Computed values

AuPS2 [Pm]
functional: r2SCAN+rVV10
effective hole mass for density of states calculations: 3.4 m₀
NV (300 K): 1.6e+20 cm⁻³
ΔE(VB1–VB2): 1.20 eV

C4H18Cl6Hg3N2O2S2 [P-1]
functional: r2SCAN+rVV10
effective hole mass for density of states calculations: 6.4 m₀
NV (300 K): 4.1e+20 cm⁻³
ΔE(VB1–VB2): 0.01 eV

ScIBr [P2_1/m]
functional: r2SCAN+rVV10
effective hole mass for density of states calculations: 5.5 m₀
NV (300 K): 3.3e+20 cm⁻³
valence-band separation Ev1 − Ev2 within the VBM spin channel: 0.00 eV

CuMnP2S6 [C2]
functional: r2SCAN+rVV10
effective hole mass for density of states calculations: 5.0 m₀
NV (300 K): 2.8e+20 cm⁻³
valence-band separation Ev1 − Ev2 within the VBM spin channel: 0.05 eV

PtVS4 [P1]
functional: r2SCAN+rVV10
effective hole mass for density of states calculations: 3.0 m₀
NV (300 K): 1.3e+20 cm⁻³
valence-band separation Ev1 − Ev2 within the VBM spin channel: 0.24 eV

Sr(SeH)Br [C2/m]
functional: r2SCAN+rVV10
effective hole mass for density of states calculations: 7.8 m₀
NV (300 K): 5.5e+20 cm⁻³
ΔE(VB1–VB2): 0.37 eV

LaAgI4 [C2/m]
functional: r2SCAN+rVV10
effective hole mass for density of states calculations: 1.5 m₀
NV (300 K): 4.6e+19 cm⁻³
ΔE(VB1–VB2): 0.39 eV

Fr2LiAlAs2 [Ibam]
functional: r2SCAN+rVV10
effective hole mass for density of states calculations: 5.5 m₀
NV (300 K): 3.2e+20 cm⁻³
ΔE(VB1–VB2): 0.26 eV

Ag3Br2Cl4 [C2/m]
functional: r2SCAN+rVV10
effective hole mass for density of states calculations: 1.8 m₀
NV (300 K): 6.1e+19 cm⁻³
valence-band separation Ev1 − Ev2 within the VBM spin channel: 0.01 eV